Calculated properties

cubic perovskite barium zirconium oxide
functional: hybrid DFT (HSE06)
unit-cell volume: 73.73 Å³
number of atoms in the cell: 5